compound  symmetry  case  theory  result
C$_{26}$H$_{18}$Cl$_2$N$_2$Pd  P$\bar{1}$  -  r2SCAN+rVV10 shifted to the HSE06 gap  calculated onset above band gap 0.07 eV; onset of direct absorption at 10 per μm 2.87 eV; direct absorption at 589 nm 0.00 per μm; efficiency of an ideal solar cell 0.5 μm thick by direct absorption 10.8 %
NpTe$_2$  P4/nmm  -  r2SCAN+rVV10  plasma frequency 4.42 eV; rms Fermi velocity 10.7 ×10⁵ m/s; resistivity times mean free path 28.5 ×10⁻¹⁶ Ω m²; lowest plasma frequency 0.74 eV; highest plasma frequency 5.39 eV; resistivity times mean free path along best axis 19.4 ×10⁻¹⁶ Ω m²
CsKCd2Cl4Br2  I4/mmm  -  r²SCAN  calculated band gap 2.1 eV
CuInTe2  I-42d  interstitial In  r2SCAN+rVV10 with HSE06 band edges  zero phonon line (hole capture at charge +1) 0.52 eV; relaxation energy (hole capture at charge +1) 0.53 eV